Formula & Space group & Functional & Remark & Result \\
\hline
tetragonal ordered Hg0.2Cd0.8Se & I-4 & DFT-PBEsol & - & volume of the unit cell 567.8 Å³; number of atoms in the cell 20; volume per atom 28.39 Å³ \\
orthorhombic RhH3 & Cmcm & r2SCAN+rVV10 & - & volume of the conventional unit cell 109.9 Å³; number of formula units Z 4 \\
zinc-blende BeS & F-43m & PET-OMat-S+D3(BJ) (machine-learned potential) & - & cell volume V (8 atoms) 111.8 Å³; volume per atom 13.97 Å³ \\
inverse Heusler Fe2CoGe & - & BEEF-vdW & - & volume of the conventional unit cell (16 atoms) 187.8 Å³ \\
Cu2InAlSe4 & I-4 & DFT-r2SCAN & - & cell volume V 368.8 Å³; number of formula units Z 2 \\
NiAl4 & R-3m & DFT-r2SCAN & - & unit cell volume (hexagonal axes) 217.1 Å³; number of formula units Z 3; volume per atom 14.47 Å³ \\
orthorhombic Ca12Bi2PSb3O3 & Fmm2 & SevenNet-0+D3(BJ) (machine-learned potential) & - & volume of the unit cell (84 atoms) 2065 Å³ \\
Sc4Pt2In5 & P2/m & DFT-r2SCAN & - & cell volume 235.9 Å³; number of atoms in the cell 11; volume per atom 21.45 Å³ \\
tetragonal AuRhCu2 & P4/mmm & DFT-HSE06 & doubtful: it relaxed to a cell whose proportions differ from the given one's by over 8% & cell volume V 54.71 Å³; number of formula units Z 1 \\
tetragonal ordered Nb0.75Ta0.25Mo & P4/mmm & rMS-RPBEl & - & volume of the conventional unit cell 132.6 Å³; number of atoms in the cell 8 \\
rhombohedral Hf5N4 & R-3m & PET-OMAD-S (machine-learned potential) & - & unit-cell volume (hexagonal axes, 27 atoms) 340.5 Å³; volume per atom 12.61 Å³ \\
hexagonal LiZrCl3 & P-6 & r2SCAN+D4 & - & volume of the unit cell 213.1 Å³; number of formula units Z 2 \\
KCaHS & R3m & DFT-PBEsol & - & unit cell volume (hexagonal axes, 12 atoms) 279.2 Å³ \\
tetragonal CaPtSi3 & I4mm & SevenNet-0 (machine-learned potential) & - & unit cell volume 178.1 Å³; number of formula units Z 2 \\
CaIn2CdCl6 & R3 & AM05 & - & volume of the conventional unit cell (hexagonal axes) 860.5 Å³; number of formula units Z 3; volume per atom 28.68 Å³ \\
cubic Ta3Rh & Pm-3n & DFT-r2SCAN & - & unit-cell volume (8 atoms) 135.7 Å³ \\
Ba2Mn2CP2 & C2/m & DFT-r2SCAN & - & unit cell volume 667.0 Å³; number of formula units Z 4; volume per atom 23.82 Å³ \\
rhombohedral MgMnIn4Se8 & R3m & DFT-PBEsol & - & cell volume (hexagonal axes, 42 atoms) 1063 Å³; volume per atom 25.31 Å³ \\
Mg3ZnS4 & R-3m & optB86b-vdW & - & cell volume V (hexagonal axes) 413.8 Å³; number of formula units Z 3; volume per atom 17.24 Å³ \\
FeGeF4 & C2/c & r2SCAN+U+rVV10 & - & volume of the unit cell 332.6 Å³; number of formula units Z 4 \\
tetragonal GaAlBi2 & P-4m2 & PBE+D3(BJ) & - & volume of the conventional unit cell 127.9 Å³; number of formula units Z 1 \\
tetragonal YMn4B4 & P42/nmc & DFT-r2SCAN & - & unit cell volume 193.3 Å³; number of atoms in the cell 18 \\
orthorhombic YbNiSi & Pnma & DFT-r2SCAN & - & unit-cell volume (12 atoms) 196.0 Å³ \\
orthorhombic arsenic(V) oxide (As2O5) & P212121 & DFT-PBE & - & cell volume V (28 atoms) 358.4 Å³; volume per atom 12.80 Å³ \\